DFT results

r²SCAN run on Zr4IrAl in I422 finished: volume per atom = 20.3 Å^3/atom
r²SCAN run on monoclinic Y2Bi2O7 in P21, no. 4 finished: volume per atom = 14.6 Å^3/atom
N12 run on monoclinic Y2Si3Ge3 in C2/m, no. 12, superlattice period 2 + 2 finished: volume per atom = 18.4 Å^3/atom
r²SCAN run on rhombohedral Au3Cu2Sn in R32, no. 155 finished: volume per atom = 18.2 Å^3/atom
r²SCAN+SOC run on tetragonal Ti4AuIn3 in P4/mmm, no. 123 finished: volume per atom = 18.3 Å^3/atom
r²SCAN run on orthorhombic HfZrNiCu in Amm2, no. 38 finished: volume per atom = 16.7 Å^3/atom
r²SCAN run on Ca2In3 in Fdd2 finished: volume per atom = 28.3 Å^3/atom
PET-MAD-S 1.6 (machine-learned potential) run on orthorhombic YSc3Ag6 in Amm2, no. 38 finished: volume per atom = 20.1 Å^3/atom